Simulation summary

When manganese metagermanate ilmenite (for T = 600 K) is calculated with r2SCAN+U, the median phonon mean free path for heat conduction is 22 nm, the median group velocity of heat-carrying phonons is 3.8 km s⁻¹ and the median lifetime of the phonons responsible for heat conduction is 5.0 ps. We ran r2SCAN+rVV10 on V<sub>2</sub>CoS<sub>6</sub> in C2/m (for T = 300 K) and found that its median phonon mean free path for heat conduction is 66 nm, its median group velocity of heat-carrying phonons is 3.3 km s⁻¹ and its median lifetime of the phonons responsible for heat conduction is 17 ps.